Q: What does r²SCAN+U give for F5IrTi in I-4?
A: The conventional cell volume is 869.1 Å³ and the number of formula units Z is 8.

Task: estimate the SG4 result for AlGa3La3 in Imm2.
Answer: conventional cell volume 356.4 Å³ and number of atoms in the cell 14

Q: What does DFT (r2SCAN) give for K2PSbZn2 in Pmm2?
A: The conventional cell volume is 167.1 Å³ and the number of formula units Z is 1.

Task: estimate the DFT (PBEsol) result for Y2In in P63/mmc.
Answer: conventional cell volume (6 atoms) 163.3 Å³

Task: estimate the PET-OMat-S (machine-learned potential) result for CuMn3N in R-3m (remark: not the ground state).
Answer: conventional cell volume (hexagonal axes) 163.4 Å³ and number of atoms in the cell 15

Q: What does r²SCAN-L give for InLuO8V2 in I-4?
A: The conventional cell volume (Z = 2) is 270.2 Å³.

Task: estimate the r²SCAN+U result for Cl6Cs2FeMn in C2/m.
Answer: conventional cell volume (Z = 4) 1095 Å³ and volume per atom 27.37 Å³

Q: What does r²SCAN+rVV10 give for Cd4Te3Se in P-43m?
A: The conventional cell volume is 263.8 Å³, the number of atoms in the cell is 8 and the volume per atom is 32.98 Å³.

Task: estimate the DFT (r2SCAN) result for Gd2MgO4 in Pnma.
Answer: conventional cell volume (Z = 4) 373.8 Å³ and volume per atom 13.35 Å³

Q: What does DFT (LDA) give for In3O6Sc in R3?
A: The conventional cell volume (hexagonal axes) is 364.9 Å³ and the number of formula units Z is 3.

Task: estimate the DFT (PBEsol) result for Be5CdTe6 in P31m.
Answer: conventional cell volume (Z = 1) 284.4 Å³

Q: What does DFT (PBEsol) give for Hg7S2Se2Te3 in C2/m?
A: The conventional cell volume is 671.8 Å³ and the number of formula units Z is 2.

Task: estimate the PBE+D3(BJ) result for Ge2HfNbO8 in Pmm2.
Answer: conventional cell volume (Z = 1) 127.7 Å³

Q: What does DFT (PBEsol) give for ordered PbS0.5Te0.5 in Cm?
A: The conventional cell volume (32 atoms) is 932.4 Å³.

Task: estimate the DFT (r2SCAN) result for AlCu in P2_1/m.
Answer: conventional cell volume 53.21 Å³, number of formula units Z 2 and volume per atom 13.30 Å³

Task: estimate the r²SCAN+D4 result for pilsenite (Bi4Te3).
Answer: conventional cell volume (hexagonal axes, 21 atoms) 734.4 Å³

Q: What does PET-OMAD-S (machine-learned potential) give for half-Heusler NbCoSb in F-43m?
A: The conventional cell volume (12 atoms) is 205.7 Å³ and the volume per atom is 17.14 Å³.

Q: What does rVV10 give for tetragonal EuO4V in I4_1/amd?
A: The conventional cell volume (24 atoms) is 345.6 Å³.

Task: estimate the DFT (r2SCAN) result for BiIrMgNaO6 in R3.
Answer: conventional cell volume (hexagonal axes, Z = 3) 370.2 Å³

Q: What does DFT (PBEsol) give for ordered TaGe0.25Si1.75 in P4mm?
A: The conventional cell volume (12 atoms) is 174.9 Å³.

Q: What does r²SCAN+rVV10 give for As2BaP in C2/m?
A: The conventional cell volume is 426.7 Å³ and the number of formula units Z is 4.

Q: What does DFT (r2SCAN) give for N11Ni34Zn12 in Amm2?
A: The conventional cell volume (114 atoms) is 1183 Å³.

Q: What does DFT (r2SCAN) give for In2O5Sn in Pnnm?
A: The conventional cell volume (32 atoms) is 524.2 Å³.

Q: What does EAM (force field) give for Cu3Ni5 in I4/mmm?
A: The conventional cell volume (16 atoms) is 179.7 Å³.